When CuNiRhO4 (Imma, #74) is calculated with r2SCAN+U, the spin polarisation at Fermi level is -98 %. When Ca3NF3 (Pm-3m, #221) is calculated with r2SCAN, the electron Frohlich coupling is 2.34, the electron polaron binding is 155 meV, the electron polaron mass is 0.80 m_e, the hole Frohlich coupling is 2.99, the hole polaron binding is 199 meV and the hole polaron mass is 1.6 m_e.